Simulation summary

[PBEsol] scandium indium aluminum nitride (Sc3In2AlN6) (Amm2) (remark: doubtful): mean clamped-ion dielectric constant = 9.268, polarization-averaged long-wavelength refractive index = 3.044
[BLYP] ordered Sn0.5Ge0.5C (Cmmm) (remark: doubtful): mean clamped-ion dielectric constant = 9.213, polarization-averaged long-wavelength refractive index = 3.035
[PBEsol] yttrium silver tin sulfide (YAgSn2S4) (P2/m), +1% [001] uniaxial strain (remark: doubtful): mean clamped-ion dielectric constant = 13.70, polarization-averaged long-wavelength refractive index = 3.701
[PBEsol] Rb4Pd2AsP3 (Pm) (remark: doubtful): mean clamped-ion dielectric constant = 7.412, polarization-averaged long-wavelength refractive index = 2.723
[r²SCAN+D3(BJ)-ATM] wurtz-stannite copper zinc silicon sulfide, +2.25% [001] uniaxial strain: mean clamped-ion dielectric constant = 6.716, polarization-averaged long-wavelength refractive index = 2.592
[HLE16] aluminum thiophosphate (C2/m): mean clamped-ion dielectric constant = 4.476, polarization-averaged long-wavelength refractive index = 2.116
[PBEsol] SrCuH3 (Cmc21) (remark: doubtful): mean clamped-ion dielectric constant = 6.592, polarization-averaged long-wavelength refractive index = 2.567
[r²SCAN+D3(BJ)] scandium zinc rhodium oxide (ScZnRhO4) (Imma) (remark: doubtful): mean clamped-ion dielectric constant = 5.403, polarization-averaged long-wavelength refractive index = 2.325
[PBEsol] NaLiAu2F8 (C2/m): mean clamped-ion dielectric constant = 2.481, polarization-averaged long-wavelength refractive index = 1.575
[r²SCAN+D3(BJ)] LaOH (F-43m): mean clamped-ion dielectric constant = 4.498, polarization-averaged long-wavelength refractive index = 2.121, optical anisotropy Δn (ne − no) = 0.000
[PBEsol] Be2Si2As3P (C2) (remark: doubtful): mean clamped-ion dielectric constant = 10.65, polarization-averaged long-wavelength refractive index = 3.264
[PBEsol] K5NaO2S (Cm) (remark: doubtful): mean clamped-ion dielectric constant = 3.414, polarization-averaged long-wavelength refractive index = 1.848